When the F vacancy in rhombohedral lithium hexafluoroantimonate (LiSbF₆) (space group #148) is calculated with r2SCAN with HSE06 band edges, the zero phonon line (hole capture at charge 0) is 4.54 eV, the relaxation energy (hole capture at charge 0) is 2.12 eV, the mean phonon energy (hole capture at charge 0) is 48 meV, the lower bound on the Huang Rhys factor (hole capture at charge 0) is 44.6, the classical barrier to nonradiative capture (hole capture at charge 0) is 0.69 eV and the emission peak if radiative (hole capture at charge 0) is 2.42 eV.
When interstitial Sn in chalcopyrite MgSnAs2 (space group I-42d) is calculated with r2SCAN+rVV10 with HSE06 band edges (remark: further charges may be stable), the zero phonon line (hole capture at charge +1) is 0.85 eV, the relaxation energy (hole capture at charge +1) is 0.21 eV, the emission peak if radiative (hole capture at charge +1) is 0.64 eV and the emission width at 300 K (hole capture at charge +1) is 0.25 eV.
We ran r2SCAN with HSE06 band edges on interstitial Ge in Mg2GeO4 (space group Pnma) and found that its zero phonon line (electron capture at charge +3) is 3.55 eV, its relaxation energy (electron capture at charge +3) is 1.31 eV, its mean phonon energy (electron capture at charge +3) is 61 meV, its lower bound on the Huang Rhys factor (electron capture at charge +3) is 21.5, its classical barrier to nonradiative capture (electron capture at charge +3) is 0.95 eV and its emission peak if radiative (electron capture at charge +3) is 2.23 eV.
When Cr on Zn's site in ZnO (space group F-43m) is calculated with r2SCAN with HSE06 band edges (remark: further charges may be stable), the zero phonon line (hole capture at charge +1) is 1.73 eV, the relaxation energy (hole capture at charge +1) is 1.01 eV, the mean phonon energy (hole capture at charge +1) is 63 meV, the lower bound on the Huang Rhys factor (hole capture at charge +1) is 16.0, the classical barrier to nonradiative capture (hole capture at charge +1) is 0.13 eV and the emission peak if radiative (hole capture at charge +1) is 0.71 eV.
We ran r2SCAN+rVV10 with HSE06 band edges on the Sn vacancy in tetragonal ordered CdSn₀.₅Si₀.₅As₂ (space group #82) (remark: further charges may be stable) and found that its zero phonon line (electron capture at charge +2) is 0.55 eV, its relaxation energy (electron capture at charge +2) is 0.40 eV, its mean phonon energy (electron capture at charge +2) is 17 meV, its lower bound on the Huang Rhys factor (electron capture at charge +2) is 22.8 and its classical barrier to nonradiative capture (electron capture at charge +2) is 0.01 eV.
We ran r2SCAN+rVV10 with HSE06 band edges on a Se interstitial in monoclinic ordered ZnTe₀.₅Se₀.₅ (space group #8) and found that its zero phonon line (electron capture at charge +2) is 1.76 eV, its relaxation energy (electron capture at charge +2) is 0.62 eV, its emission peak if radiative (electron capture at charge +2) is 1.15 eV and its emission width at 300 K (electron capture at charge +2) is 0.42 eV.
When a F-on-O substitution in zircon scandium vanadate is calculated with r2SCAN with HSE06 band edges (remark: further charges may be stable), the zero phonon line (hole capture at charge 0) is 3.02 eV, the relaxation energy (hole capture at charge 0) is 1.06 eV, the mean phonon energy (hole capture at charge 0) is 77 meV, the lower bound on the Huang Rhys factor (hole capture at charge 0) is 13.7, the classical barrier to nonradiative capture (hole capture at charge 0) is 0.91 eV and the emission peak if radiative (hole capture at charge 0) is 1.96 eV.
We ran r2SCAN with HSE06 band edges on Zn on Cu's site in LiCuCO3 (space group P21/c) and found that its zero phonon line (electron capture at charge +1) is 1.83 eV, its relaxation energy (electron capture at charge +1) is 1.01 eV, its mean phonon energy (electron capture at charge +1) is 64 meV, its lower bound on the Huang Rhys factor (electron capture at charge +1) is 15.9, its classical barrier to nonradiative capture (electron capture at charge +1) is 0.17 eV and its emission peak if radiative (electron capture at charge +1) is 0.82 eV.